Y12Ni5In (Immm) by DFT (r2SCAN) → unit cell volume (36 atoms) 896.0 Å³